First-principles data

Calculations on Sr2SnC3 (C2/m, No. 12) with PET-OMat, harmonic, at constant volume, on a structure that the potential relaxed and DFT didn't yield a harmonic vibrational heat capacity at T = 298 K using a machine-learning force field (MLFF) of 103.2 J/(mol K).